BaRh2Si2 (P2_1/c, no. 14) was studied in DFT-r2SCAN, where its volume of the unit cell (Z = 4) equals 409.0 Å³.
Within r2SCAN+rVV10, YC (P2_1/c, no. 14) is found to have a unit-cell volume of 1366 Å³, a number of atoms in the cell of 80 and a volume per atom of 17.07 Å³.
Ca4Mn4Sn3Sb (P4mm, no. 99) was studied in DFT-r2SCAN, where its volume of the unit cell (12 atoms) equals 299.6 Å³.
Within r2SCAN+rVV10, SbPO4 (P21/m) is found to have a unit cell volume (Z = 2) of 161.4 Å³ and a volume per atom of 13.45 Å³.
Cu2GaZn3 (P-4m2, no. 115) was studied in r2SCAN+rVV10, where its cell volume V (Z = 1) equals 91.16 Å³ and its volume per atom equals 15.19 Å³.
Ga2SbP2As (Pmm2, no. 25) was studied in DFT-r2SCAN, where its cell volume V equals 291.1 Å³ and its number of formula units Z equals 2.
zinc-blende InSb was studied in DFT-HSE06, where its cell volume equals 280.6 Å³ and its number of formula units Z equals 4.
Within DFT (LDA), Cd4ZnS5 (I-4m2, no. 119) is found to have a cell volume V of 456.0 Å³ and a number of formula units Z of 2.
SrPtNi4 (P-6m2, no. 187) was studied in DFT-r2SCAN, where its volume of the conventional unit cell equals 91.89 Å³, its number of formula units Z equals 1 and its volume per atom equals 15.32 Å³.
SrCdW2O8 (I-4, no. 82) was studied in DFT-r2SCAN, where its cell volume (24 atoms) equals 326.9 Å³.
(H3O)Fe2O(AsF6)4F (Pmn2_1, no. 31) was studied in r2SCAN+U+rVV10, where its conventional cell volume (72 atoms) equals 898.6 Å³.
Within DFT-PBEsol, C54 TiSi2 is found to have a volume of the conventional unit cell of 330.9 Å³, a number of formula units Z of 8 and a volume per atom of 13.79 Å³.
Within B3LYP, GdRu2 (P63/mmc) is found to have a conventional cell volume (Z = 4) of 222.7 Å³.
Within DFT-r2SCAN, NaSr2NI2 (P-3m1) is found to have a conventional cell volume of 342.8 Å³, a number of atoms in the cell of 12 and a volume per atom of 28.57 Å³.
Within DFT-r2SCAN, NbNi6Al (Fm-3m, no. 225) is found to have a volume of the unit cell of 368.0 Å³ and a number of formula units Z of 4.
Within DFT-r2SCAN, Ba2SnMo2N4 (P1, no. 1) is found to have a volume of the unit cell of 742.7 Å³, a number of atoms in the cell of 36 and a volume per atom of 20.63 Å³.